DFT results

Y2AuGa2 in C2/m was studied in DFT (r2SCAN), where its imaginary part of the interband dielectric function at 3 eV equals 11 and its imaginary part of the interband dielectric function at 5 eV equals 9.1. Within DFT (r2SCAN), SrFeCoSi<sub>2</sub> in I-4m2 is found to have an imaginary part of the interband dielectric function at 3 eV of 11 and an imaginary part of the interband dielectric function at 5 eV of 6.9. Sr<sub>2</sub>Cu<sub>3</sub>ZnAs<sub>4</sub> in P-4m2 was studied in DFT (r2SCAN), where its imaginary part of the interband dielectric function at 0.5 eV equals 10, its imaginary part of the interband dielectric function at 0.75 eV equals 10, its imaginary part of the interband dielectric function at 1 eV equals 8.1, its imaginary part of the interband dielectric function at 1.25 eV equals 5.4, its imaginary part of the interband dielectric function at 1.5 eV equals 5.2 and its imaginary part of the interband dielectric function at 2 eV equals 7.3. Ba2AgO2F2 in I4/mmm was studied in DFT (r2SCAN), where its imaginary part of the interband dielectric function at 0.5 eV equals 0.00, its imaginary part of the interband dielectric function at 0.75 eV equals 0.00, its imaginary part of the interband dielectric function at 1 eV equals 0.05, its imaginary part of the interband dielectric function at 1.25 eV equals 0.17, its imaginary part of the interband dielectric function at 1.5 eV equals 0.15 and its imaginary part of the interband dielectric function at 2 eV equals 0.56.